Computed values

Q: What does r²SCAN+rVV10 give for Os-189 Mossbauer data on BrClOOs (Imm2)?
A: The Os isomer shift relative to a ¹⁸⁹Ir source is 0.81 mm/s.

Q: What does r²SCAN give for Os-189 Mossbauer data on Na2O4Os (P-62m)?
A: The Os isomer shift relative to a ¹⁸⁹Ir source is -1.41 mm/s.

Task: estimate the r²SCAN result for Os-189 Mossbauer data on F6FrOs (R-3).
Answer: Os isomer shift relative to a ¹⁸⁹Ir source 0.20 mm/s

Q: What does r²SCAN give for Os-189 Mossbauer data on H2O6OsRb3 (P2_1/m)?
A: The Os isomer shift relative to a ¹⁸⁹Ir source is -2.00 mm/s.

Task: estimate the r²SCAN+rVV10 result for Os-189 Mossbauer data on Br6LiNaOs (P-31c).
Answer: Os isomer shift relative to a ¹⁸⁹Ir source 1.11 mm/s

Q: What does r²SCAN give for the 189Os Mössbauer spectrum of Na2OsO5(O2) (P21)?
A: The Os isomer shift relative to a ¹⁸⁹Ir source is -3.22 mm/s.

Task: estimate the r²SCAN result for the 189Os Mössbauer spectrum of Ac2CdOsO8 (P-1).
Answer: Os isomer shift relative to a ¹⁸⁹Ir source -2.48 mm/s

Q: What does r²SCAN give for the 189Os Mössbauer spectrum of Ta2OsB2 (P4/mnc)?
A: The Os isomer shift relative to a ¹⁸⁹Ir source is -0.43 mm/s.